Calculated properties

Formula  Symmetry  Method  Result
La3YTe6  P21/c, #14  r²SCAN+rVV10  nearest neighbours (Y–Te) 3.01 Å; nearest neighbours (La–Te) 3.14 Å
La2AuIn2  C2/m, #12  r2SCAN  nearest neighbours (Au–In) 2.80 Å; nearest neighbours (La–In) 3.32 Å
CuHgCr4S8  F-43m  r2SCAN  nearest neighbours (Cu–S) 2.32 Å; nearest neighbours (Cr–S) 2.40 Å; nearest neighbours (Hg–S) 2.46 Å
HfCuSn2  P4/nmm, #129  r2SCAN  nearest neighbours (Cu–Sn) 2.62 Å; nearest neighbours (Sn–Sn) 2.94 Å; nearest neighbours (Hf–Sn) 3.01 Å